Computed values

Ta2Ir2SnSi (Pm)
functional: r2SCAN
valence-band separation Ev1 − Ev2: 0.01 eV

Rb2Bi2Se3O9F2 (Cm), Vac(F) center
functional: r2SCAN with HSE06 band edges
remark: further charges may be stable
(+/-) transition level above the valence band: 2.88 eV
(+/-) transition level below the conduction band: 1.65 eV

K2ZrO3 (Pnma), electrons
functional: HSE06 + SOC
maximum power factor divided by relaxation time at 300 K: 3.0 ×10¹⁰ W/(m K² s)
maximum power factor divided by relaxation time at 600 K: 8.7 ×10¹⁰ W/(m K² s)
maximum power factor divided by relaxation time at 900 K: 16 ×10¹⁰ W/(m K² s)

YPt9Sb2 (yttrium platinum antimonide) (P4/mmm)
functional: r2SCAN
DOS(EF) (with SOC): 0.41 per eV per atom